We ran r2SCAN and HSE06 on monoclinic Ca3 Cu2 O6 Sr1 (space group Cm) and found that its C46 is 14.4 GPa.

We ran r2SCAN+rVV10 on Ca3Ni (space group Cmcm) and found that its C11 is 49.7 GPa, its C12 is 21.2 GPa, its C13 is 20.7 GPa, its C22 is 37.0 GPa, its C23 is 13.8 GPa and its C33 is 41.2 GPa.

We ran DFT-r2SCAN on triclinic Mo1 Nb6 Ti2 (space group P1̄) and found that its C24 is 3.5 GPa, its C25 is -7.1 GPa, its C26 is 6.5 GPa, its C34 is -0.2 GPa, its C35 is 4.2 GPa and its C36 is -7.8 GPa.

We ran DFT-r2SCAN on Sc2TiB6 (space group P6/mmm) and found that its C11 is 564 GPa, its C12 is 45.2 GPa, its C13 is 79.1 GPa, its C33 is 407 GPa and its C44 is 214 GPa.

We ran DFT-r2SCAN on Nb5Ru (space group Cmmm) and found that its C44 is 66.5 GPa, its C55 is 106 GPa and its C66 is 58.8 GPa.

When triclinic C₁₃H₁₂N₂O₃ (space group P1̄) is calculated with r2SCAN+rVV10, the C11 is 16.7 GPa, the C12 is 9.4 GPa, the C13 is 11.6 GPa, the C22 is 21.5 GPa, the C23 is 11.1 GPa and the C33 is 39.0 GPa.

When monoclinic As1 La1 P4 (space group P2₁/m) is calculated with DFT-r2SCAN, the C44 is 31.3 GPa, the C55 is 26.6 GPa, the C66 is 34.6 GPa, the C15 is -20.6 GPa, the C25 is -2.9 GPa and the C35 is -11.0 GPa.

We ran DFT-r2SCAN on Zn3TeO6 (space group C2/c) and found that its C46 is 5.8 GPa.

We ran r2SCAN+rVV10 on La3BiSe2 (space group P-3m1) and found that its C11 is 112 GPa, its C12 is 36.5 GPa, its C13 is 53.0 GPa, its C33 is 93.1 GPa, its C44 is 56.0 GPa and its C14 is 25.0 GPa.

We ran r2SCAN+rVV10 and r2SCAN on monoclinic C₃H₉Cl₃GaOP (space group Cc) and found that its C11 is 19.6 GPa, its C12 is 4.0 GPa, its C13 is 10.8 GPa, its C22 is 16.2 GPa, its C23 is 6.5 GPa and its C33 is 14.6 GPa.

We ran r2SCAN+rVV10 on triclinic Nb1 O5 Se1 (space group P1) and found that its C11 is 86.5 GPa, its C12 is 19.8 GPa, its C13 is 22.4 GPa, its C22 is 60.8 GPa, its C23 is 36.3 GPa and its C33 is 156 GPa.

When monoclinic In1 S3 Sc6 (space group P2₁/m) is calculated with DFT-r2SCAN, the C44 is 47.8 GPa, the C55 is 42.7 GPa, the C66 is 30.4 GPa, the C15 is -7.0 GPa, the C25 is 9.1 GPa and the C35 is -15.0 GPa.

We ran DFT-r2SCAN on monoclinic Ga2 Ge1 Sr8 (space group C2/m) and found that its C44 is 18.4 GPa, its C55 is 7.0 GPa, its C66 is 19.4 GPa, its C15 is -5.4 GPa, its C25 is -0.3 GPa and its C35 is -2.6 GPa.

We ran DFT-r2SCAN on orthorhombic B4 La5 N9 (space group Pbcm) and found that its C11 is 256 GPa, its C12 is 91.4 GPa, its C13 is 81.9 GPa, its C22 is 225 GPa, its C23 is 74.5 GPa and its C33 is 227 GPa.

When tetragonal Al1 Pt2 Sb1 Zr2 (space group I4̄2d) is calculated with DFT-r2SCAN, the C11 is 223 GPa, the C12 is 107 GPa, the C13 is 105 GPa, the C33 is 220 GPa, the C44 is 74.3 GPa and the C66 is 73.8 GPa.

When monoclinic Ag2 Hg1 Se2 Si1 Te2 (space group C2) is calculated with r2SCAN+rVV10 and r2SCAN, the C11 is 44.4 GPa, the C12 is 25.4 GPa, the C13 is 22.8 GPa, the C22 is 48.3 GPa, the C23 is 33.7 GPa and the C33 is 59.9 GPa.